In₃CuAs₂Se₂ in P-4m2, tetragonal
functional: HSE06 with spin-orbit coupling
excess of the least direct gap over the band gap by HSE06 with spin-orbit coupling: 0.00 eV
narrowing of HSE06's band gap by spin-orbit coupling: 0.09 eV